First-principles data

Task: estimate the PET-OMAD-S (machine-learned potential) result for InN (indium nitride).
Answer: cell volume V (4 atoms) 62.12 Å³